Y₈CuAg₂ (C2/m); DFT (r2SCAN); elastic modulus c46 2.9 GPa
Na₂CeCu₂Se₄ (C2/m); DFT (r2SCAN); Cu quadrupolar coupling constant C_Q (absolute value) 7.08 MHz; highest Cu NQR frequency 3.76 MHz
Ti₂RuPt₅ (Pbam), point defect V_Ti⁰, vs. pure elements, 32 atoms/cell; hybrid DFT (HSE06) (remark: doubtful: it includes the strain energy of another functional's geometry); formation enthalpy 4.52 eV
MgPtZn (Amm2); DFT (r2SCAN); interband contribution to ε_2 at 0.5 eV 78; interband contribution to ε_2 at 0.75 eV 43; interband contribution to ε_2 at 1 eV 28; interband contribution to ε_2 at 1.25 eV 32; interband contribution to ε_2 at 1.5 eV 25; interband contribution to ε_2 at 2 eV 15
Sr₄PtO₆ (R-3c), (10-11) face, top layer O, then 2 Sr, from the bulk band edges; hybrid DFT (HSE06); E_vac − E_CBM -0.19 eV
La₈As₃P₄ (C2/m); r2SCAN+rVV10; mean energy of the filled arsenic 4p states measured from the Fermi level -2.24 eV; occupation n_3p per P atom 3.8; mean energy of the filled phosphorus 3p states measured from the Fermi level -2.36 eV
CoRuSb₄ (P2/m); DFT (r2SCAN); modulus of rigidity 81.7 GPa; Young's modulus 198 GPa; negative ratio of transverse to axial strain 0.21; density ρ 8.62 g/cm^3; modulus of hydrostatic compression 112 GPa; universal anisotropic index 0.58
Yb(IO₃)₃ (P2₁/c); DFT (r2SCAN); E_hull 0.0 meV/atom; cohesive energy (E_coh) 3.37 eV/atom; density ρ 5.81 g/cm^3; formation energy per atom including spin-orbit coupling -0.951 eV/atom; vs expt.: Yb(IO3)3 (phase not stated): density 6.03 g/cm³ (calculated X-ray density), formation enthalpy -322 kcal/mol (298.15 K)
TiPdZn (I4mm); DFT (r2SCAN); magnetic moment 0.00 μB per atom
BaSe₂F₁₀ (C2/c), free holes; r2SCAN + SOC; thermopower at 300 K for a doping level of 1e+18 cm⁻³ 755 μV K⁻¹; thermopower at 300 K for a doping level of 1e+19 cm⁻³ 556 μV K⁻¹; thermopower at 300 K for a doping level of 1e+20 cm⁻³ 359 μV K⁻¹; thermopower at 300 K for a doping level of 1e+21 cm⁻³ 166 μV K⁻¹
NbIr2 (I4/mmm); hybrid DFT (HSE06); near-Fermi-level density of states (DOS, window half-width ≈ 0.2 eV) 1.090 states/eV per atom; mean carrier speed at the Fermi energy 3.708 10⁵ m/s
Y₆RuZn₅ (Cmmm); DFT (r2SCAN); bulk modulus 72 GPa
ZrCuSi₂ (P4/nmm), Cu/Si site exchange, charge: 0; DFT (r2SCAN); defect formation energy E_form of a closely spaced antisite pair 1.22 eV
pentlandite-type Co₈RhS₈; DFT (r2SCAN); F_vib including zero-point energy at 50 K 52 meV/atom; F_vib including zero-point energy at 100 K 51 meV/atom; F_vib including zero-point energy at 200 K 41 meV/atom; F_vib including zero-point energy at 298 K 23 meV/atom; F_vib including zero-point energy at 600 K -72 meV/atom; F_vib including zero-point energy at 1000 K -256 meV/atom
In–Ge–Te–Se glass (18 at.% In, 23 at.% Ge, 7 at.% Te and 52 at.% Se); r2SCAN+rVV10 (remark: a learned potential made the glass); density ρ 5.120 g/cm^3; Young's modulus 28.544 GPa; mean coordination 3.223; average bond length d_avg 2.595 Å; ΔE_form -0.327 eV/atom
Mg₂PdGa (P6₃/mmc); DFT (r2SCAN); energy width ΔE of the hyperbolic window 0.50 eV; avg. Im ε_inter for λ from 800 to 2500 nm 19
HfTi₃S₆ (R-3); r2SCAN+rVV10; density ρ 4.69 g/cm^3; energy relative to competing phases 27 meV/atom; cohesive energy (E_coh) 5.68 eV/atom; N(E_F) 0.48 per eV per atom
MgSe (R3m); HSE06+BSE; BSE refractive index at 589 nm 2.404; vs expt.: MgSe (phase not stated): refractive index 2.44 (at 589 nm)
Sr₂Pd₄Zn₃Al (P-4m2); DFT (r2SCAN); ⟨V_Bader⟩(Sr) 18.5 Å3; ⟨V_Bader⟩(Pd) 25.0 Å3; ⟨V_Bader⟩(Zn) 16.1 Å3; ⟨V_Bader⟩(Al) 11.1 Å3
Rb₄U₃PuS₁₂ (Im-3m); r2SCAN+rVV10; E_hull 38 meV/atom; cohesive energy (E_coh) 4.69 eV/atom; density ρ 5.02 g/cm^3; formation energy per atom including spin-orbit coupling -1.614 eV/atom
LiHo₃Ge₂O₈F₂ (C2/c), point defect Cl_O, 8f site at (0.16, 0.43, 0.37), most favorable growth conditions for the defect; r2SCAN with HSE06 band edges; E_f(q = +1, E_F = E_VBM) -1.39 eV; E_f(q = 0, E_F = E_VBM) 2.93 eV; E_f(q = -1, E_F = E_VBM) 6.80 eV
chalcopyrite AgGaTe₂; hybrid DFT (HSE06); computed VBM–CBM gap 1.23 eV; vs expt.: band gap 1.32 eV (chalcopyrite, direct)
AsSe₂ (C2/m); HSE06 + SOC; intrinsic carrier concentration at 600 K 2.1e+15 cm^-3; intrinsic carrier concentration at 900 K 1.4e+17 cm^-3
WRu₃ (Pmmn); DFT (r2SCAN); bare plasma frequency ω_pl 5.41 eV; Fermi velocity v_F (rms) 3.96 ×10⁵ m/s; ρλ 7.32 ×10⁻¹⁶ Ω m²; minimum unscreened plasma frequency 4.49 eV; ħω_p (max) 6.59 eV; resistivity scaling figure of merit ρλ for the best axis 4.85 ×10⁻¹⁶ Ω m²